First-principles data

## Ti-Nb-Ir compound TiNbIr6 [#123]
r2SCAN+SOC results
cell volume V (8 atoms): 116.4 Å³

## BiRhBr6 (bismuth rhodium bromide) [#5]
DFT (LDA) results
cell volume (16 atoms): 440.5 Å³

## AlInN2 (aluminum indium nitride) [#123]
PET-OMat-S (machine-learned potential) results
unit cell volume: 44.08 Å³
number of formula units Z: 1
volume per atom: 11.02 Å³

## ZnCoSi2O6 [R3]
r2SCAN+U results
volume of the conventional unit cell (hexagonal axes, 90 atoms): 1424 Å³

## In-Sn-Bi compound InSnBi [#156]
DFT-PBEsol results
unit cell volume: 83.39 Å³
number of atoms in the cell: 3

## wurtzite GaP [#186]
DFT-HSE06 results
unit cell volume (4 atoms): 81.72 Å³
volume per atom: 20.43 Å³

## YAl3C (yttrium aluminum carbide) [#63]
DFT-r2SCAN results
cell volume: 343.8 Å³
number of formula units Z: 4

## MgCu2 Laves phase
SevenNet-0 (machine-learned potential) results
cell volume: 346.6 Å³
number of formula units Z: 8
volume per atom: 14.44 Å³

## CuGeO2 [P4/nmm]
rev-vdW-DF2 results
conventional cell volume (8 atoms): 107.4 Å³

## Pb2SnS2Te [#164]
MACE-MPA-0 (machine-learned potential) results
unit cell volume: 174.4 Å³
number of formula units Z: 1

## La2CdGeO6 [P4/mmm]
DFT-PBE results
cell volume: 136.0 Å³
number of atoms in the cell: 10
volume per atom: 13.60 Å³

## ZrTe2 (zirconium telluride) [#166]
r2SCAN+D3(BJ) results
volume of the conventional unit cell (hexagonal axes): 287.6 Å³
number of formula units Z: 3
volume per atom: 31.96 Å³

## Sb2Te3 [#164]
rev-vdW-DF2 results
unit cell volume (Z = 1): 167.5 Å³

## MgY2Se4 (magnesium yttrium selenide) [#42]
DFT-r2SCAN results
remark: doubtful: a label or description may not fit the structure that was computed
unit cell volume: 735.7 Å³
number of formula units Z: 4
volume per atom: 26.28 Å³

## PbSnS2 (lead tin sulfide) [#59]
DFT-PBEsol results
volume of the conventional unit cell (8 atoms): 196.8 Å³

## wurtz-stannite Ag2CdSiS4
HSEsol results
unit cell volume (Z = 2): 345.8 Å³
volume per atom: 21.61 Å³

## InGaSb2 (indium gallium antimonide) [#156]
DFT-PBEsol results
cell volume V (4 atoms): 125.5 Å³
volume per atom: 31.37 Å³

## AgZn2Sn [F-43m]
RPBE results
unit cell volume: 322.8 Å³
number of formula units Z: 4

## Co-Zn compound Co3Zn10 [#42]
DFT-r2SCAN results
conventional cell volume: 1369 Å³
number of atoms in the cell: 104

## B3AlP2Sb2 [#156]
MACE-MPA-0 (machine-learned potential) results
conventional cell volume (8 atoms): 141.0 Å³
volume per atom: 17.63 Å³

## Ag2As2S3TeSe2 [Cm]
PET-OMat-S (machine-learned potential) results
conventional cell volume (20 atoms): 517.2 Å³
volume per atom: 25.86 Å³

## CsRbV2N4 (cesium rubidium vanadium nitride) [#216]
DFT (LDA) results
unit cell volume (32 atoms): 553.3 Å³

## Ti-Fe-Ir-Zn compound TiFeIr4Zn2 [#123]
DFT-r2SCAN results
conventional cell volume (Z = 1): 110.0 Å³

## CaMg2Ga2N4 [Cm]
DFT-PBEsol results
unit-cell volume: 224.3 Å³
number of atoms in the cell: 18
volume per atom: 12.46 Å³

## Ir-Ag-Cu compound Ir4AgCu [#38]
r2SCAN+SOC results
unit cell volume: 171.8 Å³
number of atoms in the cell: 12

## Sc-Ta-Ru compound ScTaRu2 [#123]
DFT-r2SCAN results
cell volume: 63.44 Å³
number of atoms in the cell: 4

## Ni3AuCu2Sb2 (nickel gold copper antimonide) [#38]
DFT-r2SCAN results
cell volume V (Z = 2): 232.2 Å³
volume per atom: 14.51 Å³

## Zn2SiS2 [#44]
DFT-r2SCAN results
unit cell volume (Z = 4): 395.8 Å³

## Rb2ReN3 (rubidium rhenium nitride) [#63]
DFT-PBE results
unit cell volume (24 atoms): 553.4 Å³

## InGaNAs [#160]
PET-OMat-S (machine-learned potential) results
unit cell volume (hexagonal axes, 12 atoms): 233.8 Å³

## PbSi4C4Sn [#156]
DFT-PBEsol results
unit cell volume: 142.6 Å³
number of atoms in the cell: 10
volume per atom: 14.26 Å³

## EuZnP (europium zinc phosphide) [#194]
PBE+U results
volume of the unit cell (Z = 4): 263.6 Å³